DFT results

rhombohedral SnU3Rb3Se8 (R-3m, no. 166) was studied in r2SCAN+rVV10, where its occupied Sn 5s band center relative to the Fermi level equals -5.55 eV, its tin 5p occupation number per atom equals 1.7, its selenium 4p occupation number per atom equals 4.6 and its occupied Se 4p band center relative to the Fermi level equals -2.93 eV.
Within r2SCAN with HSE06 band edges, Ti2Pd3 on a 6H-SiC(0001) substrate (remark: this method failed its lab check) is found to have an electron barrier height of 1.24 eV and a hole barrier height of 1.67 eV.
The (130) face of tetragonal Zn2Fe8Nb2Sc3 (I-4, no. 82) was studied in DFT (r2SCAN), where its surface energy equals 2.09 J m⁻².
Within DFT (r2SCAN), o-MAX AlMo2TiC2 is found to have a worst-axis resistivity scaling figure of merit ρ0 × λ of 32.5 ×10⁻¹⁶ Ω m².
monoclinic V2Y5O12 (C2/m, no. 12) was studied in r2SCAN+U, where its minimum V–O interatomic distance equals 1.84 Å and its minimum Y–O interatomic distance equals 2.27 Å.
Within r2SCAN+rVV10, orthorhombic ordered Ba1.5Ca0.5Sb (Immm, no. 71) is found to have a mean Bader charge on barium atoms of 1.02 e, a mean Bader charge on calcium atoms of 0.92 e and a mean Bader charge on antimony atoms of -1.99 e.
tetragonal AuHf2Si2 (P4/mbm, no. 127) was studied in DFT (r2SCAN), where its interband ε2 averaged over 800–2500 nm equals 23.
orthorhombic SnTi3N (Cmcm, no. 63) was studied in DFT (r2SCAN), where its total magnetic moment per atom equals 0.00 μB/atom.
Within r2SCAN+rVV10 with HSE06 band edges, P42/mnm GeO2(110) on P-3m1 ZrS2(0001) is found to have a valence band offset (GeO2 relative to ZrS2) of -2.58 eV and a conduction band offset (GeO2 relative to ZrS2) of -0.503 eV.
monoclinic ScBr2Cl (C2/m, no. 12) was studied in r2SCAN+rVV10, where its modulus of rigidity (G) equals 8.5 GPa, its modulus of elasticity in tension equals 21.6 GPa, its ν equals 0.26, its crystallographic density Dx equals 3.43 g cm⁻³, its B equals 13.9 GPa and its universal anisotropy equals 2.5.
trigonal ordered Cd0.5Zn0.5Se0.75Te0.25 (P3m1, no. 156) was studied in PBE0, where its theoretical direct gap Eg,dir equals 1.396 eV and its median of the optical transition energies equals 6.381 eV.
Within evGW0@r2SCAN, rhombohedral ordered Mg0.5Cd0.5CN2 (R-3m, no. 166) is found to have a theoretical energy gap of 5.04 eV.
Within r2SCAN+U+rVV10, rhombohedral MnNa3Rb3Br8 (R-3m, no. 166) is found to have a saturation magnetisation μ_0M_s of 0.12 T.
Within DFT (r2SCAN), triclinic Dy2ZnS2O14Te2 (P-1, no. 2) is found to have an electron DOS effective mass of 3.5 m₀, an effective DOS Nc (T = 300 K) of 1.7e+20 per cm³, a CB1–CB2 separation of 0.30 eV, a hole effective mass of 5.2 m₀, a hole density-of-states effective mass of 7.1 m₀ and an effective density of states in the valence band at room temperature of 4.7e+20 per cm³.
The (110) face of tetragonal TaZrSb (I4/mmm, no. 139) (top layer ZrSb, then Ta and, on the other side, top layer Ta, then ZrSb) was studied in DFT (r2SCAN), where its surface energy averaged over both terminations equals 1.54 J m⁻² and its mean direction-averaged surface stress (tensile positive) equals 1.8 N/m.
Within DFT-PBEsol, triclinic Ga2Sr2Si2PN5 (P1, no. 1) (lattice fixed to that of Sr2Al2Si2PN5) is found to have a theoretical energy gap of 2.47 eV.